First-principles data

- BeNiSi in Cmce: DFT (r2SCAN) unit-cell volume (48 atoms) 538.1 Å³
- In3AlSb4 in Pm: LAK unit-cell volume 285.6 Å³, number of formula units Z 1